Calculated properties

Q: What does PET-OMAD-S (machine-learned potential) give for zinc-blende GaN (F-43m)?
A: The cell volume (8 atoms) is 91.08 Å³.

Task: estimate the PBEsol result for Li₃WO₃F₃ (R3).
Answer: cell volume (hexagonal axes) 308.5 Å³ and number of formula units Z 3

Q: What does PBEsol give for Co₂NiSn₂S₂ (C2/m)?
A: The cell volume (14 atoms) is 212.6 Å³.

Q: What does SevenNet-l3i5+D3(BJ) (machine-learned potential) give for Li2TaNbO6 (R3)?
A: The cell volume (hexagonal axes) is 320.9 Å³, the number of atoms in the cell is 30 and the volume per atom is 10.70 Å³.

Task: estimate the r2SCAN result for ordered SnS₀.₂Te₀.₈ (R3̄m).
Answer: cell volume (hexagonal axes) 917.9 Å³ and number of atoms in the cell 30

Task: estimate the HSE06+D3(BJ) result for TiPt₂Se₃Te₃ (P3m1).
Answer: cell volume 195.2 Å³ and number of formula units Z 1

Task: estimate the PET-OMAD-S (machine-learned potential) result for dicesium tin hexaiodide double perovskite.
Answer: cell volume 1534 Å³ and number of formula units Z 4

Task: estimate the r2SCAN result for CrVO4-type aluminium orthophosphate.
Answer: cell volume 231.8 Å³ and number of formula units Z 4

Q: What does HSE06 give for W₂Al (I4/mcm)?
A: The cell volume is 181.8 Å³ and the number of atoms in the cell is 12.

Q: What does r2SCAN+rVV10 give for Bi2AlTe2BrCl4 (C2/c)?
A: The cell volume (80 atoms) is 2387 Å³.

Task: estimate the PBE result for ordered HgTe₀.₇₅Se₀.₂₅ (P4̄3m).
Answer: cell volume (8 atoms) 283.3 Å³

Task: estimate the HSE06 result for ordered Mg₀.₅Zn₀.₅S (P3m1).
Answer: cell volume (4 atoms) 85.35 Å³ and volume per atom 21.34 Å³

Q: What does r2SCAN+U+rVV10 give for MnMoBr₆ (P312)?
A: The cell volume (Z = 1) is 222.7 Å³.

Task: estimate the HSE06 result for ZrAg₄ (I4/m).
Answer: cell volume 181.6 Å³ and number of atoms in the cell 10

Task: estimate the rev-vdW-DF2 result for Ge4SSe3 (Pm).
Answer: cell volume 182.0 Å³ and number of atoms in the cell 8

Q: What does r2SCAN+rVV10 give for BaPb2Cl6 (P-3m1)?
A: The cell volume is 265.0 Å³, the number of formula units Z is 1 and the volume per atom is 29.44 Å³.